According to HSE06 + SOC, electrons in K3V5O14 in P31m has a (PF/τ)_max (300 K) of 19 ×10¹⁰ W/(m K² s), a (PF/τ)_max (600 K) of 30 ×10¹⁰ W/(m K² s) and a (PF/τ)_max (900 K) of 31 ×10¹⁰ W/(m K² s). At the PBEsol level, Ba5BiIr4O18 in P1 shows a shear modulus G of 24 GPa and a Young's modulus E of 64 GPa. According to r2SCAN, MgCuAu4 in C2/m has a 450 nm reflectance of 54 %, a 550 nm reflectance of 69 %, a 633 nm reflectance of 79 % and a 650 nm reflectance of 80 %. According to HSE06, Fr3H2F in Immm has a calculated smallest direct gap of 3.41 eV, a calculated energy gap including spin-orbit interaction of 3.33 eV and a calculated lowest direct energy gap with spin–orbit effects of 3.38 eV.